DFT results

[r2SCAN meta-GGA] PtSnS [P213]: ⟨q_Bader⟩(Pt) = -0.47 e, ⟨q_Bader⟩(Sn) = 1.12 e, ⟨q_Bader⟩(S) = -0.65 e
[r2SCAN meta-GGA] AsCTa2 [P6_3/mmc]: ⟨q_Bader⟩(Ta) = 1.61 e, ⟨q_Bader⟩(C) = -2.01 e, ⟨q_Bader⟩(As) = -1.21 e
[r²SCAN+rVV10] Cl6I5Sb [P-1]: ⟨q_Bader⟩(Sb) = 2.33 e, ⟨q_Bader⟩(I) = 0.14 e, ⟨q_Bader⟩(Cl) = -0.51 e
[r2SCAN meta-GGA] CGeNbTi [P-6m2]: ⟨q_Bader⟩(Ti) = 1.54 e, ⟨q_Bader⟩(Nb) = 1.33 e, ⟨q_Bader⟩(Ge) = -0.94 e, ⟨q_Bader⟩(C) = -1.93 e
[r²SCAN+rVV10] As3Ba2Sr3 [P6_3/mcm]: ⟨q_Bader⟩(Ba) = 1.23 e, ⟨q_Bader⟩(Sr) = 1.29 e, ⟨q_Bader⟩(As) = -2.00 e
[r2SCAN meta-GGA] As3CsHf2O12 [R-3c]: ⟨q_Bader⟩(Cs) = 0.91 e, ⟨q_Bader⟩(Hf) = 2.83 e, ⟨q_Bader⟩(As) = 2.93 e, ⟨q_Bader⟩(O) = -1.28 e
[r²SCAN+rVV10] BBr5La4 [C2/m]: ⟨q_Bader⟩(La) = 1.51 e, ⟨q_Bader⟩(B) = -2.19 e, ⟨q_Bader⟩(Br) = -0.77 e
[r2SCAN meta-GGA] CdRh2O4 [Fd-3m]: ⟨q_Bader⟩(Cd) = 1.28 e, ⟨q_Bader⟩(Rh) = 1.36 e, ⟨q_Bader⟩(O) = -1.00 e
[r2SCAN meta-GGA] BaO6TeU [P-31c]: ⟨q_Bader⟩(Ba) = 1.70 e, ⟨q_Bader⟩(U) = 2.92 e, ⟨q_Bader⟩(Te) = 2.42 e, ⟨q_Bader⟩(O) = -1.17 e
[r²SCAN+rVV10] KTe2Y [R-3m]: ⟨q_Bader⟩(K) = 0.79 e, ⟨q_Bader⟩(Y) = 1.89 e, ⟨q_Bader⟩(Te) = -1.34 e
[r2SCAN meta-GGA] Ba3In2Rh4 [C2/m]: ⟨q_Bader⟩(Ba) = 1.15 e, ⟨q_Bader⟩(Rh) = -0.91 e, ⟨q_Bader⟩(In) = 0.09 e
[r2SCAN meta-GGA] InPt2SnSr [P2_1/m]: ⟨q_Bader⟩(Sr) = 1.45 e, ⟨q_Bader⟩(Pt) = -1.25 e, ⟨q_Bader⟩(In) = 0.56 e, ⟨q_Bader⟩(Sn) = 0.49 e
[r2SCAN meta-GGA] CuIr3 [R-3m]: ⟨q_Bader⟩(Ir) = -0.09 e, ⟨q_Bader⟩(Cu) = 0.27 e
[r2SCAN meta-GGA] CsNaSnF6 [P312]: ⟨q_Bader⟩(Cs) = 0.96 e, ⟨q_Bader⟩(Na) = 0.91 e, ⟨q_Bader⟩(Sn) = 2.82 e, ⟨q_Bader⟩(F) = -0.78 e
[r²SCAN+rVV10] V2Te3 [C2/m]: ⟨q_Bader⟩(V) = 1.00 e, ⟨q_Bader⟩(Te) = -0.67 e
[r2SCAN meta-GGA] CMgY2 [P6_3/mmc]: ⟨q_Bader⟩(Y) = 1.54 e, ⟨q_Bader⟩(Mg) = -0.73 e, ⟨q_Bader⟩(C) = -2.34 e
[r²SCAN+rVV10] MnNa2ScTe4 [P2/m]: ⟨q_Bader⟩(Na) = 0.84 e, ⟨q_Bader⟩(Mn) = 1.02 e, ⟨q_Bader⟩(Sc) = 1.70 e, ⟨q_Bader⟩(Te) = -1.10 e
[r2SCAN meta-GGA] Al12Mg16Ti [I-43m]: ⟨q_Bader⟩(Mg) = 1.38 e, ⟨q_Bader⟩(Ti) = 0.81 e, ⟨q_Bader⟩(Al) = -1.91 e
[r2SCAN meta-GGA] NiRh4SnZn2 [P4/mmm]: ⟨q_Bader⟩(Ni) = 0.30 e, ⟨q_Bader⟩(Rh) = -0.52 e, ⟨q_Bader⟩(Zn) = 0.48 e, ⟨q_Bader⟩(Sn) = 0.82 e
[r²SCAN+U] NpO12Tl2W3 [R-3m]: ⟨q_Bader⟩(Tl) = 0.84 e, ⟨q_Bader⟩(Np) = 2.63 e, ⟨q_Bader⟩(W) = 3.26 e, ⟨q_Bader⟩(O) = -1.17 e
[r2SCAN meta-GGA] PdSr3Zn [P2_1/m]: ⟨q_Bader⟩(Sr) = 1.12 e, ⟨q_Bader⟩(Pd) = -2.01 e, ⟨q_Bader⟩(Zn) = -1.36 e
[r2SCAN meta-GGA] Pd8Y3Zn [R3m]: ⟨q_Bader⟩(Y) = 1.74 e, ⟨q_Bader⟩(Pd) = -0.66 e, ⟨q_Bader⟩(Zn) = 0.10 e
[r2SCAN meta-GGA] Cr2FeNZn [P4/mmm]: ⟨q_Bader⟩(Cr) = 0.83 e, ⟨q_Bader⟩(Fe) = 0.40 e, ⟨q_Bader⟩(Zn) = -0.41 e, ⟨q_Bader⟩(N) = -1.66 e
[r²SCAN+rVV10] C4H14N3O12S2Tb [P-1]: ⟨q_Bader⟩(N) = 0.89 e, ⟨q_Bader⟩(H) = 0.18 e, ⟨q_Bader⟩(Tb) = 2.29 e, ⟨q_Bader⟩(C) = -0.20 e, ⟨q_Bader⟩(O) = -0.76 e, ⟨q_Bader⟩(S) = 1.25 e
[r²SCAN+rVV10] Bi2Rb3SbTe6 [C2/m]: ⟨q_Bader⟩(Rb) = 0.77 e, ⟨q_Bader⟩(Bi) = 0.89 e, ⟨q_Bader⟩(Sb) = 0.74 e, ⟨q_Bader⟩(Te) = -0.80 e
[r²SCAN+rVV10] Te3YZr [C2/m]: ⟨q_Bader⟩(Y) = 1.76 e, ⟨q_Bader⟩(Zr) = 1.69 e, ⟨q_Bader⟩(Te) = -1.15 e
[r²SCAN+U+rVV10] Cl8CrTl2U [P-1]: ⟨q_Bader⟩(Tl) = 0.78 e, ⟨q_Bader⟩(Cr) = 1.38 e, ⟨q_Bader⟩(U) = 2.40 e, ⟨q_Bader⟩(Cl) = -0.67 e
[r²SCAN+U] calcium manganate [Cmcm]: ⟨q_Bader⟩(Ca) = 1.57 e, ⟨q_Bader⟩(Mn) = 1.99 e, ⟨q_Bader⟩(O) = -1.19 e
[r²SCAN+rVV10] AlCl6Cs2Rb [Fm-3m]: ⟨q_Bader⟩(Cs) = 0.89 e, ⟨q_Bader⟩(Rb) = 0.85 e, ⟨q_Bader⟩(Al) = 2.48 e, ⟨q_Bader⟩(Cl) = -0.85 e
[r2SCAN meta-GGA] Y2ZrCo2 [Immm]: ⟨q_Bader⟩(Y) = 1.42 e, ⟨q_Bader⟩(Zr) = 0.45 e, ⟨q_Bader⟩(Co) = -1.65 e
[r²SCAN+rVV10] Cs2InGaBr6 [Fm-3m]: ⟨q_Bader⟩(Cs) = 0.87 e, ⟨q_Bader⟩(In) = 1.46 e, ⟨q_Bader⟩(Ga) = 0.74 e, ⟨q_Bader⟩(Br) = -0.66 e
[r²SCAN+U] FeO7P2 [P2_1/c]: ⟨q_Bader⟩(Fe) = 2.11 e, ⟨q_Bader⟩(P) = 3.91 e, ⟨q_Bader⟩(O) = -1.42 e